First-principles data

GFN1-xTB (tight binding) predicts that InGa₂AlP₄ (I4̄2m, no. 121) has a volume of the conventional unit cell (16 atoms) of 365.3 Å³.

SevenNet-l3i5 (machine-learned potential) predicts that Ga₂Al₃P₃N₂ (R3m, no. 160) has a unit cell volume (hexagonal axes) of 498.2 Å³ and a number of formula units Z of 3.

r2SCAN+rVV10 gives RbAuH (Cmmm, no. 65) a volume of the conventional unit cell of 282.8 Å³ and a number of formula units Z of 4.

r²SCAN gives Cs2SrGeO4 (I-4) a conventional cell volume (16 atoms) of 346.4 Å³.

r²SCAN gives ScAg₂O₄ (I4₁/a, no. 88) a unit-cell volume of 323.7 Å³ and a number of atoms in the cell of 28.

r2SCAN+rVV10 gives Cs₄ThSe₄ (C2/m, no. 12) a cell volume of 696.6 Å³ and a number of formula units Z of 2.

r²SCAN gives RbKTiCl₆ (I4̄, no. 82) a conventional cell volume (Z = 2) of 487.7 Å³ and a volume per atom of 27.09 Å³.

r2SCANh predicts that NaBiTe₂ (R3̄m, no. 166) has a unit cell volume (hexagonal axes) of 393.4 Å³ and a number of atoms in the cell of 12.

r²SCAN gives NiAs-type vanadium monosulfide a unit-cell volume of 52.99 Å³ and a number of formula units Z of 2.

r2SCAN+U+rVV10 predicts that CsAg₂CrCl₈ (P1̄, no. 2) has a volume of the conventional unit cell of 320.4 Å³ and a number of atoms in the cell of 12.

r²SCAN gives LuScMn₂Si₂ (P2₁/c, no. 14) a unit cell volume of 412.8 Å³ and a number of formula units Z of 4.

HSE predicts that Pd₄In₃ (R3̄, no. 148) has a cell volume V (hexagonal axes, Z = 6) of 721.6 Å³.

GGA-PBEsol gives RbIO3 (R3m) a volume of the conventional unit cell (hexagonal axes, Z = 3) of 267.9 Å³.

PET-OMAD-S (machine-learned potential) predicts that AgCuHgGeSe₄ (I4̄, no. 82) has a volume of the conventional unit cell (Z = 2) of 387.2 Å³ and a volume per atom of 24.20 Å³.

r2SCAN+U gives Cr₃WO₆ (R3̄, no. 148) a unit cell volume (hexagonal axes) of 613.8 Å³ and a number of formula units Z of 6.

r2SCAN+SOC predicts that In₄Al₂As₃Sb₃ (P3m1, no. 156) has a volume of the conventional unit cell of 357.3 Å³ and a number of formula units Z of 1.

PBE+D3(BJ) gives CuSbCl₂I₂ (P3m1, no. 156) a cell volume of 167.0 Å³ and a number of formula units Z of 1.

optB88-vdW predicts that Ba₂Zn₂OSe₂F₂ (I4/mmm, no. 139) has a conventional cell volume of 349.3 Å³ and a number of atoms in the cell of 18.

rev-vdW-DF2 gives K₂CuIn₃Se₆ (C2/c, no. 15) a volume of the unit cell (Z = 8) of 2824 Å³.

GGA-PBEsol predicts that TaPt2 (Immm) has a conventional cell volume (Z = 2) of 93.37 Å³.

PET-OMat-S (machine-learned potential) gives Sn₆C₅ (C2/m, no. 12) a cell volume of 342.1 Å³, a number of atoms in the cell of 22 and a volume per atom of 15.55 Å³.

GGA-PBEsol gives CsBrF (I4/mmm) a unit-cell volume of 358.8 Å³ and a number of formula units Z of 4.

r²SCAN gives Ba3ErNp2O9 (Cm) a cell volume V of 498.6 Å³ and a number of formula units Z of 2.

GGA-PBEsol gives Mg2SiGeSe6 (R3) a volume of the conventional unit cell (hexagonal axes) of 647.6 Å³ and a number of formula units Z of 3.

GGA-PBE gives β-NiMn a volume of the conventional unit cell (Z = 1) of 24.83 Å³.

r²SCAN gives SmZn2 (Imma) a conventional cell volume of 245.9 Å³ and a number of atoms in the cell of 12.

r²SCAN predicts that ZnAlN (P1, no. 1) has a unit cell volume of 946.9 Å³ and a number of formula units Z of 26.

MACE-MPA-0 (machine-learned potential) predicts that V₃Sb₂ (R3̄m, no. 166) has a unit cell volume (hexagonal axes) of 536.1 Å³, a number of atoms in the cell of 30 and a volume per atom of 17.87 Å³.

optB88-vdW gives rocksalt strontium selenide (Fm3̄m, no. 225) a unit-cell volume (Z = 4) of 247.2 Å³.

r2SCAN+U predicts that TlRuO₄ (P1̄, no. 2) has a unit cell volume (Z = 6) of 442.4 Å³.

r²SCAN predicts that C15 GdCo₂ has a cell volume (24 atoms) of 375.1 Å³.

GGA-PBEsol gives Ni₄Rh₅Zn (P4/mmm, no. 123) a volume of the unit cell of 122.9 Å³ and a number of formula units Z of 1.